Calculated properties

| crystal | symmetry | system | theory | remark | result |
|---|---|---|---|---|---|
| MoSrO₄ | Cmcm | p-type conduction | HSE06 + spin-orbit coupling | - | Seebeck coefficient at 900 K and a carrier concentration of 1e+18 cm⁻³ 863 μV/K; Seebeck coefficient at 900 K and a carrier concentration of 1e+19 cm⁻³ 665 μV/K; Seebeck coefficient at 900 K and a carrier concentration of 1e+20 cm⁻³ 467 μV/K; Seebeck coefficient at 900 K and a carrier concentration of 1e+21 cm⁻³ 272 μV/K |
| Pb₂O₅S | C2/m | CB electrons | HSE06 + spin-orbit coupling | - | Seebeck coefficient at 900 K and a carrier concentration of 1e+18 cm⁻³ -606 μV/K; Seebeck coefficient at 900 K and a carrier concentration of 1e+19 cm⁻³ -409 μV/K; Seebeck coefficient at 900 K and a carrier concentration of 1e+20 cm⁻³ -219 μV/K; Seebeck coefficient at 900 K and a carrier concentration of 1e+21 cm⁻³ -73 μV/K |
| LaPdScSe3 | P21/m | electrons | r2SCAN + spin-orbit coupling | The undoped crystal's own electrons and holes change the coefficient by 10 μV/K or more up to 10²⁰ per cm³ at 300 K, up to 10²⁰ at 600 K and up to 10²⁰ at 900 K, and the second set's often at heavier doping and lower temperature too. Those values hang on the overlap, and on giving electrons and holes the same relaxation time. r2SCAN can close a real gap. HSE06 gives these bands a gap of 0.21 eV | Seebeck coefficient at 900 K and a carrier concentration of 1e+18 cm⁻³ -50 μV/K; Seebeck coefficient at 900 K and a carrier concentration of 1e+19 cm⁻³ -53 μV/K; Seebeck coefficient at 900 K and a carrier concentration of 1e+20 cm⁻³ -84 μV/K; Seebeck coefficient at 900 K and a carrier concentration of 1e+21 cm⁻³ -63 μV/K |
| MoLaN₃ | C2/c | CB electrons | r2SCAN + spin-orbit coupling | - | Seebeck coefficient at 900 K and a carrier concentration of 1e+18 cm⁻³ -794 μV/K; Seebeck coefficient at 900 K and a carrier concentration of 1e+19 cm⁻³ -596 μV/K; Seebeck coefficient at 900 K and a carrier concentration of 1e+20 cm⁻³ -397 μV/K; Seebeck coefficient at 900 K and a carrier concentration of 1e+21 cm⁻³ -201 μV/K |
| Zn₃Ba₄F₁₄ | P-62m | CB electrons | r2SCAN + spin-orbit coupling | - | Seebeck coefficient at 900 K and a carrier concentration of 1e+18 cm⁻³ -569 μV/K; Seebeck coefficient at 900 K and a carrier concentration of 1e+19 cm⁻³ -372 μV/K; Seebeck coefficient at 900 K and a carrier concentration of 1e+20 cm⁻³ -185 μV/K; Seebeck coefficient at 900 K and a carrier concentration of 1e+21 cm⁻³ -56 μV/K |
| SnNaP | P6₃mc | CB electrons | r2SCAN + spin-orbit coupling | The undoped crystal's own electrons and holes change the coefficient by 10 μV/K or more up to 10¹⁸ per cm³ at 900 K, and the second set's often at heavier doping and lower temperature too. Those values hang on the gap, and on giving electrons and holes the same relaxation time. r2SCAN usually makes a gap too narrow. HSE06 gives these bands a gap of 1.04 eV | Seebeck coefficient at 900 K and a carrier concentration of 1e+18 cm⁻³ -354 μV/K; Seebeck coefficient at 900 K and a carrier concentration of 1e+19 cm⁻³ -440 μV/K; Seebeck coefficient at 900 K and a carrier concentration of 1e+20 cm⁻³ -256 μV/K; Seebeck coefficient at 900 K and a carrier concentration of 1e+21 cm⁻³ -94 μV/K |
| half-Heusler ScNiBi | F-43m | holes | HSE06 + spin-orbit coupling | - | Seebeck coefficient at 900 K and a carrier concentration of 1e+18 cm⁻³ -12 μV/K; Seebeck coefficient at 900 K and a carrier concentration of 1e+19 cm⁻³ 10 μV/K; Seebeck coefficient at 900 K and a carrier concentration of 1e+20 cm⁻³ 132 μV/K; Seebeck coefficient at 900 K and a carrier concentration of 1e+21 cm⁻³ 69 μV/K |
| Hf₃CeO₈ | P-1 | p-type conduction | r2SCAN + spin-orbit coupling | - | Seebeck coefficient at 900 K and a carrier concentration of 1e+18 cm⁻³ 829 μV/K; Seebeck coefficient at 900 K and a carrier concentration of 1e+19 cm⁻³ 631 μV/K; Seebeck coefficient at 900 K and a carrier concentration of 1e+20 cm⁻³ 433 μV/K; Seebeck coefficient at 900 K and a carrier concentration of 1e+21 cm⁻³ 236 μV/K |
| Y2Ti2O7 | Cmc21 | holes | HSE06 + spin-orbit coupling | The holes are so heavy that they may hop rather than move in bands, which the calculation assumes | Seebeck coefficient at 900 K and a carrier concentration of 1e+18 cm⁻³ 858 μV/K; Seebeck coefficient at 900 K and a carrier concentration of 1e+19 cm⁻³ 660 μV/K; Seebeck coefficient at 900 K and a carrier concentration of 1e+20 cm⁻³ 461 μV/K; Seebeck coefficient at 900 K and a carrier concentration of 1e+21 cm⁻³ 263 μV/K |
| MgCdO2 | Cm | electrons | r2SCAN + spin-orbit coupling | - | Seebeck coefficient at 900 K and a carrier concentration of 1e+18 cm⁻³ -473 μV/K; Seebeck coefficient at 900 K and a carrier concentration of 1e+19 cm⁻³ -279 μV/K; Seebeck coefficient at 900 K and a carrier concentration of 1e+20 cm⁻³ -114 μV/K |
| PdSO₃ | P2₁/m | p-type conduction | r2SCAN + spin-orbit coupling | The undoped crystal's own electrons and holes change the coefficient by 10 μV/K or more up to 10¹⁹ per cm³ at 900 K, and the second set's often at heavier doping and lower temperature too. Those values hang on the gap, and on giving electrons and holes the same relaxation time. r2SCAN usually makes a gap too narrow. HSE06 gives these bands a gap of 2.38 eV | Seebeck coefficient at 900 K and a carrier concentration of 1e+18 cm⁻³ 44 μV/K; Seebeck coefficient at 900 K and a carrier concentration of 1e+19 cm⁻³ 568 μV/K; Seebeck coefficient at 900 K and a carrier concentration of 1e+20 cm⁻³ 389 μV/K; Seebeck coefficient at 900 K and a carrier concentration of 1e+21 cm⁻³ 200 μV/K |
| LaS2 | Pnma | electrons | HSE06 + spin-orbit coupling | - | Seebeck coefficient at 900 K and a carrier concentration of 1e+18 cm⁻³ -516 μV/K; Seebeck coefficient at 900 K and a carrier concentration of 1e+19 cm⁻³ -320 μV/K; Seebeck coefficient at 900 K and a carrier concentration of 1e+20 cm⁻³ -141 μV/K |